Formula	Symmetry	System	Functional	Result
Li8AlN	P3m1, No. 156	wavelength: 800, thickness: 10	r2SCAN meta-GGA	least plasma energy over polarisations 0.02 eV; ratio of the second-greatest to the greatest of the three principal plasma energies 1; reflectance at 800 nm 97 %; plasmonic quality −ε1/ε2 at 800 nm 14.22; lightness L* 98; redness a* -2
AcBiI	Cmcm	wavelength: 633, thickness: 10	r2SCAN meta-GGA	least plasma energy over polarisations 0.29 eV; reflectance at 633 nm 35 %; plasmonic quality −ε1/ε2 at 633 nm 0.00; lightness L* 62; redness a* 6; yellowness b* 1
BaGeSiF	P4/nmm	-	r2SCAN+rVV10	least plasma energy over polarisations 0.20 eV; share of sunlight that a flat surface absorbs 51 %; plasmonic quality −ε1/ε2 at 633 nm 0.00; reflectance at 633 nm 44 %
BaIn2Ga2	I4/mmm, No. 139	wavelength: 633, thickness: 10	r2SCAN meta-GGA	least plasma energy over polarisations 2.81 eV; reflectance at 633 nm 58 %; plasmonic quality −ε1/ε2 at 633 nm 0.00; lightness L* 82; redness a* -1; yellowness b* -5
CaMg5Pd2	Amm2	wavelength: 532, thickness: 10	DFT (PBEsol)	least plasma energy over polarisations 4.62 eV; ratio of the second-greatest to the greatest of the three principal plasma energies 0.84; reflectance at 532 nm 77 %; plasmonic quality −ε1/ε2 at 532 nm 1.94; lightness L* 91; redness a* -1
Pd7Te4	P-43m, No. 215	-	r2SCAN meta-GGA	least plasma energy over polarisations 4.87 eV
Ba2BiPtO6	Fm-3m, No. 225	wavelength: 633, thickness: 200	DFT (PBEsol)	least plasma energy over polarisations 2.61 eV; width of the clear window above the lowest plasmon 0.68 eV; reflectance at 633 nm 36 %; plasmonic quality −ε1/ε2 at 633 nm 0.00; lightness L* 66; redness a* 1
HfNbS4	P2/m, No. 10	wavelength: 633, thickness: 10	r2SCAN meta-GGA	least plasma energy over polarisations 0.88 eV; width of the clear window above the lowest plasmon 0.04 eV; reflectance at 633 nm 32 %; plasmonic quality −ε1/ε2 at 633 nm 0.00; lightness L* 64; redness a* -4
ZrCuSi	P63/mmc	wavelength: 633, thickness: 10	DFT (PBEsol)	least plasma energy over polarisations 3.72 eV; ratio of the second-greatest to the greatest of the three principal plasma energies 0.71; reflectance at 633 nm 51 %; plasmonic quality −ε1/ε2 at 633 nm 0.00; lightness L* 74; redness a* 3
CuIn2	Fm-3m, No. 225	wavelength: 633, thickness: 10	r2SCAN meta-GGA	least plasma energy over polarisations 8.51 eV; reflectance at 633 nm 70 %; plasmonic quality −ε1/ε2 at 633 nm 0.25; lightness L* 91; redness a* -5; yellowness b* -3
SrZr2N3	P-3m1	-	r2SCAN+rVV10	least plasma energy over polarisations 3.44 eV; share of sunlight that a flat surface absorbs 53 %; plasmonic quality −ε1/ε2 at 633 nm 0.00; reflectance at 633 nm 13 %; transmittance of daylight through a film 10 nm thick 86 %; contrast of the reflectance between polarisations at 633 nm 18 points
InHfS2	R-3m, No. 166	wavelength: 633, thickness: 10	DFT (PBEsol)	least plasma energy over polarisations 1.71 eV; width of the clear window above the lowest plasmon 0.00 eV; reflectance at 633 nm 27 %; plasmonic quality −ε1/ε2 at 633 nm 0.00; lightness L* 67; redness a* -9
LiCuS4	P2/m, No. 10	-	r2SCAN meta-GGA	least plasma energy over polarisations 3.78 eV; share of sunlight that a flat surface absorbs 47 %; plasmonic quality −ε1/ε2 at 633 nm 0.80; reflectance at 633 nm 40 %; transmittance of daylight through a film 10 nm thick 86 %; contrast of the reflectance between polarisations at 633 nm 75 points
KBa2Cu3P3	P-6m2, No. 187	-	r2SCAN+rVV10	least plasma energy over polarisations 0.05 eV; share of sunlight that a flat surface absorbs 64 %; plasmonic quality −ε1/ε2 at 633 nm 0.00; reflectance at 633 nm 30 %
Sr14C38P7	P-3	wavelength: 633, thickness: 10	r2SCAN+rVV10	least plasma energy over polarisations 0.33 eV; ratio of the second-greatest to the greatest of the three principal plasma energies 1; width of the clear window above the lowest plasmon 0.00 eV; reflectance at 633 nm 19 %; plasmonic quality −ε1/ε2 at 633 nm 0.00; lightness L* 53
YBrF	P4/nmm, No. 129	-	r2SCAN meta-GGA	least plasma energy over polarisations 1.42 eV; share of sunlight that a flat surface absorbs 58 %; plasmonic quality −ε1/ε2 at 1550 nm 1.19; reflectance at 1550 nm 63 %; contrast of the reflectance between polarisations at 1550 nm 51 points
MoSi	P4/nmm	wavelength: 633, thickness: 10	DFT (PBEsol)	least plasma energy over polarisations 3.50 eV; ratio of the second-greatest to the greatest of the three principal plasma energies 1; reflectance at 633 nm 56 %; plasmonic quality −ε1/ε2 at 633 nm 0.00; lightness L* 79; redness a* 0.00
Y2IrI2	P-3m1, No. 164	-	r2SCAN+rVV10	least plasma energy over polarisations 1.11 eV; share of sunlight that a flat surface absorbs 69 %; plasmonic quality −ε1/ε2 at 1550 nm 0.19; reflectance at 1550 nm 46 %; contrast of the reflectance between polarisations at 1550 nm 35 points
Ca3MgPd2Cd4	P4/mbm, No. 127	wavelength: 633, thickness: 10	DFT (PBEsol)	least plasma energy over polarisations 3.50 eV; ratio of the second-greatest to the greatest of the three principal plasma energies 0.81; reflectance at 633 nm 68 %; plasmonic quality −ε1/ε2 at 633 nm 0.96; lightness L* 86; redness a* -5
CuHgS2	I-42d, No. 122	-	r2SCAN meta-GGA	least plasma energy over polarisations 3.27 eV; share of sunlight that a flat surface absorbs 56 %; transmittance of daylight through a film 200 nm thick 21 %
YMg2Ru2	I4/mmm, No. 139	wavelength: 633, thickness: 10	DFT (PBEsol)	least plasma energy over polarisations 3.86 eV; reflectance at 633 nm 59 %; plasmonic quality −ε1/ε2 at 633 nm 0.53; lightness L* 74; redness a* 10; yellowness b* 3
ZrICl	P3m1, No. 156	-	r2SCAN+rVV10	least plasma energy over polarisations 0.83 eV; share of sunlight that a flat surface absorbs 53 %; plasmonic quality −ε1/ε2 at 633 nm 0.27; reflectance at 633 nm 50 %; transmittance of daylight through a film 10 nm thick 80 %; contrast of the reflectance between polarisations at 633 nm 45 points
Hf3CN2	Immm	wavelength: 800, thickness: 10	DFT (PBEsol)	least plasma energy over polarisations 6.55 eV; ratio of the second-greatest to the greatest of the three principal plasma energies 0.93; reflectance at 800 nm 90 %; plasmonic quality −ε1/ε2 at 800 nm 4.33; lightness L* 80; redness a* 8
YRu2P2	I4/mmm, No. 139	wavelength: 633, thickness: 10	DFT (PBEsol)	least plasma energy over polarisations 3.78 eV; reflectance at 633 nm 49 %; plasmonic quality −ε1/ε2 at 633 nm 0.00; lightness L* 73; redness a* 2; yellowness b* 4